Calculated properties

Formula; Symmetry; Functional; Unit cell volume [Å³]; Number of atoms in the cell
Cu4In5Sn3; I-42m; HSE12s; 520.2; 24
Ba2U3S8; C2/m; r2SCAN+rVV10; 796.6; 26